Computed values

Zn2NpI8 in C2/m, no. 12; r²SCAN+rVV10; cell volume 872.5 Å³; number of atoms in the cell 22
Fe2SeTe in P-6m2, no. 187; PET-OMat-S (machine-learned potential); unit-cell volume 72.25 Å³; number of formula units Z 1; volume per atom 18.06 Å³
CaMg9Au2 in I41/amd, no. 141; r2SCAN; cell volume (Z = 4) 1064 Å³
CoNi3H in Pm-3m, no. 221; PBEsol; cell volume (5 atoms) 43.95 Å³; volume per atom 8.790 Å³
In2AgSb in Amm2; PET-MAD-S 1.6 (machine-learned potential); unit-cell volume 226.9 Å³; number of formula units Z 2
CuInO2 in P4mm; LDA; volume of the conventional unit cell (Z = 1) 46.05 Å³; volume per atom 11.51 Å³
Ag2Zn2TeO6 in C2/m, no. 12; r²SCAN+D3(BJ); volume of the conventional unit cell 299.1 Å³; number of formula units Z 2; volume per atom 13.60 Å³
Sr2PI in R-3m; r²SCAN+rVV10; volume of the unit cell (hexagonal axes, Z = 3) 409.6 Å³; volume per atom 34.13 Å³